1. In2AsN (space group P-4m2, #115): PET-MAD-S 1.6 (machine-learned potential) volume of the unit cell (Z = 1) 85.19 Å³
2. C2H6NI2 (space group P-1, #2): r2SCAN+rVV10 volume of the unit cell 312.6 Å³, number of atoms in the cell 22, volume per atom 14.21 Å³
3. NbNiSi4 (space group R-3m, #166): DFT (PBEsol) volume of the unit cell (hexagonal axes) 263.4 Å³, number of atoms in the cell 18
4. FeSi-type osmium monosilicide (space group P2_13, #198): SevenNet-l3i5 (machine-learned potential) volume of the unit cell (8 atoms) 110.3 Å³
5. Li2TiCrS4 (space group P2/m, #10): HSE06 hybrid DFT volume of the unit cell 129.8 Å³, number of formula units Z 1
6. ordered Ga0.5Al0.5P0.75Sb0.25 (space group Cm, #8): r2SCAN meta-GGA volume of the unit cell 357.6 Å³, number of atoms in the cell 16
7. Fe17Ti11O42 (space group P1): r2SCAN+U volume of the unit cell (70 atoms) 735.0 Å³
8. CaHgI2 (space group R-3m): rev-vdW-DF2 volume of the unit cell (hexagonal axes) 508.5 Å³, number of atoms in the cell 12
9. HfWTi2O8 (space group Cm, #8): DFT (PBEsol) volume of the unit cell 305.9 Å³, number of formula units Z 2
10. Ba8EuB6N12 (space group Pm-3m, #221): PBE+U volume of the unit cell (Z = 1) 511.9 Å³
11. V2GaC (space group R3m, #160): SevenNet-l3i5 (machine-learned potential) volume of the unit cell (hexagonal axes, Z = 3) 144.0 Å³
12. Mg4HgS2Te3 (space group Cm): r2SCAN meta-GGA volume of the unit cell 586.3 Å³, number of formula units Z 2
13. TiCoNi4Al4 (space group Cm, #8): SevenNet-l3i5 (machine-learned potential) volume of the unit cell (20 atoms) 243.4 Å³
14. TaWNi6 (space group Pmm2, #25): r2SCAN meta-GGA volume of the unit cell 94.16 Å³, number of formula units Z 1, volume per atom 11.77 Å³
15. LiIn2SbO6 (space group P2_1, #4): r2SCAN meta-GGA volume of the unit cell (20 atoms) 237.8 Å³
16. Ge2SnC2 (space group Ima2, #46): PET-MAD-S 1.6 (machine-learned potential) volume of the unit cell (20 atoms) 330.2 Å³, volume per atom 16.51 Å³